At the r2SCAN meta-GGA level, Pd2Al shows a ΔV/V on formation from the elements of -5.98 %, a formation enthalpy of -242.7 kJ/mol, an energy relative to competing phases of -15.6 kJ/mol, a Young's modulus of 156 GPa, a bulk modulus of 174 GPa and a G of 58 GPa.

At the r2SCAN meta-GGA level, K2SnO2 [P212121] shows an entropy of lattice vibrations at 50 K of 20.5 J/(mol K), an entropy of lattice vibrations at 100 K of 58.0 J/(mol K), an entropy of lattice vibrations at 200 K of 117.5 J/(mol K), an entropy of lattice vibrations at 298 K of 159.5 J/(mol K), an entropy of lattice vibrations at 600 K of 241.0 J/(mol K) and an entropy of lattice vibrations at 1000 K of 303.5 J/(mol K).

At the r2SCAN meta-GGA level, Au6Mg5Sn [Cmmm, No. 65] shows a hull distance of 36 meV per atom, a cohesive energy E_c of 3.20 eV/atom, an electronic DOS g(E_F) of 0.27 per eV per atom, a bare electronic specific heat coefficient γ of 7.6 mJ/(mol K²), a density of 10.88 g/cm^3 and a ΔH_f (incl. SOC) of -0.511 eV/atom.

At the r2SCAN meta-GGA level, CaMg2Ru [Cmcm, No. 63] shows a hull distance of 135 meV per atom, a cohesive energy E_c of 2.93 eV/atom, an electronic DOS g(E_F) of 0.44 per eV per atom, a bare electronic specific heat coefficient γ of 4.16 mJ/(mol K²) and a density of 3.57 g/cm^3.